DFT results

* trigonal Ta<sub>2</sub>SnS<sub>4</sub>Se<sub>2</sub> (P3m1): vdW-DF3-opt2 unit cell volume (9 atoms) 192.9 Å³, volume per atom 21.43 Å³
* monoclinic Sr<sub>2</sub>ScIn<sub>3</sub>O<sub>8</sub> (Cm): DFT-r2SCAN unit cell volume (Z = 2) 370.0 Å³, volume per atom 13.21 Å³
* tetragonal In (I4/mmm): DFT-r2SCAN unit cell volume 52.05 Å³, number of atoms in the cell 2, volume per atom 26.02 Å³
* antiperovskite Mg3NAs (Pm-3m): PET-MAD-S 1.6 (machine-learned potential) unit cell volume (Z = 1) 74.06 Å³, volume per atom 14.81 Å³
* orthorhombic CoGaNbS<sub>4</sub> (Pnnm): r2SCAN+rVV10 unit cell volume 536.8 Å³, number of atoms in the cell 28, volume per atom 19.17 Å³
* tetragonal HgPbF<sub>6</sub> (P4/mmm): DFT (LDA) unit cell volume 157.6 Å³, number of atoms in the cell 8
* trigonal CrVZrN<sub>3</sub> (P3m1): DFT-PBEsol unit cell volume (Z = 1) 57.30 Å³, volume per atom 9.550 Å³
* monoclinic Hg<sub>3</sub>Zn<sub>3</sub>S<sub>4</sub>Te<sub>2</sub> (Cm): Stillinger-Weber (force field) unit cell volume 604.5 Å³, number of atoms in the cell 24